First-principles data

Crystal & Space group & Method & Mean interband contribution to Im ε between 800 and 2500 nm & ⟨σ$_{abs}$⟩/V over the 700–1350 nm band for a small sphere in H₂O [μm² per μm³] & ⟨σ$_{abs}$⟩/V over the 400–700 nm band for a small sphere in H₂O [μm² per μm³] \\
\hline
monoclinic Hf$_8$ON$_2$ & C2/m, no. 12 & r2SCAN & 29.4 & 6.1 & 15.6 \\
hexagonal TaC (tantalum(IV) carbide) & P6$_3$/mmc, no. 194 & r²SCAN+rVV10 & 35.7 & 4.5 & 13.5 \\
YRh2Zn3 & P6/mmm & r2SCAN & 36.9 & 5.7 & 17.5 \\
tetragonal Pd$_{2}$PrO$_{4}$ & #88 & r2SCAN & 4.14 & 13.9 & 4.9 \\
rhombohedral YAgAl$_2$ & R$\bar{3}$m, no. 166 & r2SCAN & 32.6 & 6.4 & 14.1 \\